Calculated properties

1. Ti(NO₃)₄ (space group P2₁/c, #14): r2SCAN+rVV10 nearest neighbours (N–O) 1.18 Å, nearest neighbours (Ti–O) 2.06 Å
2. C₁₀H₈Cl₂N₂O₂ (space group Cc, #9): r2SCAN+rVV10 nearest neighbours (H–N) 1.02 Å, nearest neighbours (C–H) 1.08 Å, nearest neighbours (C–O) 1.23 Å, nearest neighbours (C–C) 1.33 Å, nearest neighbours (C–Cl) 1.80 Å
3. NaAcNbN₃ (space group C2/c, #15): r²SCAN nearest neighbours (Nb–N) 1.98 Å, nearest neighbours (Na–N) 2.35 Å, nearest neighbours (Ac–N) 2.76 Å
4. Pb₄Zr₃TiO₁₂ (space group Pm, #6): r²SCAN nearest neighbours (Ti–O) 1.79 Å, nearest neighbours (Zr–O) 2.01 Å, nearest neighbours (Pb–O) 2.38 Å
5. OsBr₃Cl (space group Cc, #9): r2SCAN+rVV10 nearest neighbours (Os–Cl) 2.24 Å, nearest neighbours (Os–Br) 2.43 Å
6. Bi₃Sb (space group Pmm2, #25): r2SCAN+rVV10 nearest neighbours (Bi–Sb) 2.97 Å, nearest neighbours (Bi–Bi) 3.03 Å
7. Ti₃Fe₂Pd (space group P4/mmm, #123): r²SCAN nearest neighbours (Ti–Fe) 2.55 Å, nearest neighbours (Ti–Pd) 2.75 Å
8. KAcSe₄ (space group P4/nbm, #125): r2SCAN+rVV10 nearest neighbours (Se–Se) 2.40 Å, nearest neighbours (Ac–Se) 3.20 Å, nearest neighbours (K–Se) 3.43 Å